Calculated properties

Crystal; Symmetry; Theory; Result
ZrMnGa; Imma; r2SCAN; "real part of the dielectric function at 633 nm 0.75; dielectric loss factor ε″ at 633 nm wavelength 18"
ordered Ba0.2Sr0.3Ca0.5; C2/c; r2SCAN; ΔH_f 0.03 eV atom⁻¹
Ag6Sn7Ge3P12; R3; r2SCAN; incompressibility 62 GPa
LiCa2AlSi2; Pmc21; r2SCAN; "shear modulus μ 44 GPa; E 104 GPa"